Calculated properties

When Ge4SSe2Te (I-4m2) is calculated with PET-MAD-S 1.6 (machine-learned potential), the volume is 23.0 Å³/atom.